Simulation summary

crystal & space group & functional & result \\
\hline
C4H9Li2MoNO9 & C2/m, monoclinic & r²SCAN+U+rVV10 & average Bader charge of Li 0.91 e; average Bader charge of Mo 2.76 e; average Bader charge of C 1.02 e; average Bader charge of O -1.20 e; average Bader charge of N -1.16 e; average Bader charge of H 0.37 e \\
BiGaPd2Ti2 & I-42d, tetragonal & r2SCAN meta-GGA & average Bader charge of Ti 1.46 e; average Bader charge of Pd -1.34 e; average Bader charge of Ga 0.06 e; average Bader charge of Bi -0.29 e \\
WRb2ClF6 & P1, triclinic & r²SCAN+U & average Bader charge of Rb 0.91 e; average Bader charge of W 3.19 e; average Bader charge of Cl -0.83 e; average Bader charge of F -0.70 e \\
WScSr2O6 & P-1, triclinic & r²SCAN+U & average Bader charge of Sr 1.63 e; average Bader charge of Sc 2.09 e; average Bader charge of W 2.86 e; average Bader charge of O -1.37 e \\
HfRuGa5 & P4/mmm & r2SCAN meta-GGA & average Bader charge of Hf 1.41 e; average Bader charge of Ru -0.96 e; average Bader charge of Ga -0.09 e \\
Ta3SBr4Cl3 & P3m1 & r²SCAN+rVV10 & average Bader charge of Ta 1.67 e; average Bader charge of S -0.89 e; average Bader charge of Br -0.58 e; average Bader charge of Cl -0.60 e \\
Mn2Ga2Ge & C2/m & r2SCAN meta-GGA & average Bader charge of Mn 0.32 e; average Bader charge of Ga -0.06 e; average Bader charge of Ge -0.52 e \\
RuO2 & P2_1/c, monoclinic & r2SCAN meta-GGA & average Bader charge of Ru 1.84 e; average Bader charge of O -0.92 e \\
Rh2ZnSe4 & Fd-3m, cubic & r2SCAN meta-GGA & average Bader charge of Zn 0.79 e; average Bader charge of Rh 0.40 e; average Bader charge of Se -0.40 e \\
TaCrInO6 & P4_2nm, tetragonal & r²SCAN+U & average Bader charge of In 2.03 e; average Bader charge of Cr 2.13 e; average Bader charge of Ta 3.04 e; average Bader charge of O -1.20 e \\
C16H12BF4FeNO2 & P-1, triclinic & r²SCAN+rVV10 & average Bader charge of F -0.87 e \\
Sn2Tl2Se3 & C2/m, monoclinic & r²SCAN+rVV10 & average Bader charge of Tl 0.47 e; average Bader charge of Sn 0.87 e; average Bader charge of Se -0.89 e \\
Ir9NiMn2 & P4/mmm, tetragonal & r2SCAN meta-GGA & average Bader charge of Mn 1.02 e; average Bader charge of Ni 0.43 e; average Bader charge of Ir -0.27 e \\
NiPd2Si & Cmcm, orthorhombic & r2SCAN meta-GGA & average Bader charge of Pd -0.40 e; average Bader charge of Ni -0.05 e; average Bader charge of Si 0.86 e \\
ordered La3In0.5Ga0.5 & P4/mmm, tetragonal & r2SCAN meta-GGA & average Bader charge of La 0.56 e; average Bader charge of In -1.71 e; average Bader charge of Ga -1.68 e \\
N2TeSe2 & C2/m & r²SCAN+rVV10 & average Bader charge of N -0.01 e; average Bader charge of Te 0.91 e; average Bader charge of Se -0.44 e \\
RhSc3 & Immm, orthorhombic & r2SCAN meta-GGA & average Bader charge of Sc 0.93 e; average Bader charge of Rh -2.80 e \\
CeBiNpN2 & I4mm & r2SCAN meta-GGA & average Bader charge of Ce 1.89 e; average Bader charge of Bi -0.95 e; average Bader charge of Np 2.02 e; average Bader charge of N -1.48 e \\
Cs2PbO3 & Cmcm & r2SCAN meta-GGA & average Bader charge of Cs 0.84 e; average Bader charge of Pb 1.91 e; average Bader charge of O -1.20 e \\
RhAs2 & P21/c & r2SCAN meta-GGA & average Bader charge of Rh -0.12 e; average Bader charge of As 0.06 e \\
InPd7P2Te2 & I4/mmm, tetragonal & r2SCAN meta-GGA & average Bader charge of Pd -0.17 e; average Bader charge of In 0.80 e; average Bader charge of P 0.08 e; average Bader charge of Te 0.11 e \\
Cu2Pd6Hf & C2/m, monoclinic & r2SCAN meta-GGA & average Bader charge of Hf 1.83 e; average Bader charge of Pd -0.34 e; average Bader charge of Cu 0.09 e \\
Ga3Au3Pd & C2/m, monoclinic & r2SCAN meta-GGA & average Bader charge of Pd -0.40 e; average Bader charge of Au -0.52 e; average Bader charge of Ga 0.66 e \\
Bi2Pd6Te & Immm, orthorhombic & r2SCAN meta-GGA & average Bader charge of Pd -0.21 e; average Bader charge of Bi 0.51 e; average Bader charge of Te 0.26 e \\
Ti4C2ON & P2/m, monoclinic & r2SCAN meta-GGA & average Bader charge of Ti 1.79 e; average Bader charge of C -1.97 e; average Bader charge of O -1.44 e; average Bader charge of N -1.80 e \\
RaCuCmSe3 & Cmcm, orthorhombic & r²SCAN+rVV10 & average Bader charge of Ra 1.49 e; average Bader charge of Cu 0.31 e; ⟨q_Bader⟩(Cm) 1.74 e; average Bader charge of Se -1.18 e \\
BiScTeO6 & P-31c & r2SCAN meta-GGA & average Bader charge of Bi 2.11 e; average Bader charge of Sc 2.12 e; average Bader charge of Te 3.43 e; average Bader charge of O -1.28 e \\
C14H10N4O6S & P-1, triclinic & r²SCAN+rVV10 & average Bader charge of C 0.15 e; average Bader charge of H 0.11 e; average Bader charge of O -0.52 e; average Bader charge of N -0.09 e; average Bader charge of S 0.21 e \\
BiZnO3 & R3 & r2SCAN meta-GGA & average Bader charge of Bi 2.22 e; average Bader charge of Zn 1.38 e; average Bader charge of O -1.20 e \\
Ca5B3N6 & Im-3m & r2SCAN meta-GGA & average Bader charge of Ca 1.49 e; average Bader charge of B 2.10 e; average Bader charge of N -2.29 e \\
La3Sn2Ge2 & Immm & r2SCAN meta-GGA & average Bader charge of La 1.34 e; average Bader charge of Sn -1.02 e; average Bader charge of Ge -0.99 e \\
AuPdHf & P4/nmm, tetragonal & r2SCAN meta-GGA & average Bader charge of Hf 1.85 e; average Bader charge of Pd -0.93 e; average Bader charge of Au -0.93 e \\